CaIn2 in P63/mmc, (10-12) facet by r²SCAN => r2SCAN molecular adsorption energy of N2 -0.30 eV